Simulation summary

Crystal & Space group & Case & Functional & Highest Γ-point phonon frequency of the simulation cell [1/cm] \\
\hline
AgGa$_6$Sn & Cmmm, #65 & Cmmm atomic arrangement & MACE-MPA-0 (machine-learned potential) & 141.6 \\